Calculated properties

| crystal | symmetry | functional | result |
|---|---|---|---|
| TiNiGe half-Heusler | - | DFT (PBE) | volume of the conventional unit cell (12 atoms) 181.9 Å³ |
| SnSiO4 | P21/c | SevenNet-l3i5 (machine-learned potential) | unit cell volume (12 atoms) 121.6 Å³ |
| La2MgNi4Sb3 | P-4m2 | DFT (r2SCAN) | unit cell volume (Z = 1) 198.1 Å³ |
| anhydrous magnesium chloride | Pnnm | DFT (PBEsol) | unit cell volume (6 atoms) 128.3 Å³ |
| MgCrAs | Amm2 | DFT (r2SCAN) | cell volume 314.6 Å³; number of atoms in the cell 18 |
| Ga3AlO6 | Cm | MACE-MPA-0 (machine-learned potential) | cell volume (20 atoms) 213.2 Å³ |
| NiRu₃IrPt₂ | Pnma | DFT (r2SCAN) | conventional cell volume 387.0 Å³; number of atoms in the cell 28 |
| Ba5Ca | P-62m | HISS | conventional cell volume 386.2 Å³; number of atoms in the cell 6 |